Task: estimate the PBEsol+DMFT result for GaRuSr2 (R3m, no. 160) (-1.5% biaxial strain in the (0001) plane).
Answer: linear specific heat coefficient γ 11.564 mJ/(mol K²)

Q: What does PBEsol+DMFT give for V2Sn3S3Se7 (P3m1) (on the lattice of V2Pt3S3Se7)?
A: The linear specific heat coefficient γ is 80.85 mJ/(mol K²).

Task: estimate the PBEsol+DMFT result for gamma′-Co3Ta (+1.5% uniaxial strain along [111]).
Answer: linear specific heat coefficient γ 11.668 mJ/(mol K²)

Task: estimate the PBEsol+DMFT result for a (0001)-oriented film of Co2Ir2Ru (about 10 Å thick (on the ordered crystal's own axes), with Ag for the outermost Ir).
Answer: linear specific heat coefficient γ 36.870 mJ/(mol K²)